DFT-r2SCAN gives Ge3NbSr (No. 194) a principal component of the electric field gradient at the strontium site of 1.08 ×10²¹ V/m², an EFG asymmetry parameter η at the Sr site of 0.00, an abs(CQ) for Sr of 7.94 MHz, a max. NQR freq. (Sr) of 1.32 MHz, a principal component of the electric field gradient at the niobium site of -6.31 ×10²¹ V/m² and an EFG asymmetry parameter η at the Nb site of 0.00.
DFT-r2SCAN predicts that Al4CaNi (No. 51) has a principal component of the electric field gradient at the calcium site of 1.95 ×10²¹ V/m², an EFG asymmetry parameter η at the Ca site of 0.71, an abs(CQ) for Ca of 1.92 MHz, a max. NQR freq. (Ca) of 0.390 MHz, a principal component of the electric field gradient at the nickel site of 1.48 ×10²¹ V/m² and an EFG asymmetry parameter η at the Ni site of 0.70.